[r2SCAN+rVV10] Ba₃GeO₄ (space group Pmn2₁, #31): magnetic moment per formula unit = 0.00 μB
[r2SCAN] HfMg₆O₈ (space group Fm-3m, #225): magnetic moment per formula unit = 0.00 μB
[HSE06] Pt₂VMoSe₈ (space group P2, #3) (remark: doubtful; another spin order may be lower): magnetic moment per formula unit = 1.00 μB
[r2SCAN] NiScAs₂ (space group I4/mmm, #139): magnetic moment per formula unit = 0.00 μB